crystal	symmetry	theory	result
rock salt silver chloride	-	PET-OMat-S (machine-learned potential)	unit cell volume 175.9 Å³; number of atoms in the cell 8; volume per atom 21.98 Å³
YCu4AlGa	I-4m2	GGA-PBEsol	unit cell volume (14 atoms) 202.4 Å³; volume per atom 14.46 Å³
InB3N3As	P3m1	GGA-PBEsol	unit cell volume (8 atoms) 96.08 Å³
NdRu2CP	Cmcm	GGA-PBEsol	unit cell volume 293.3 Å³; number of atoms in the cell 20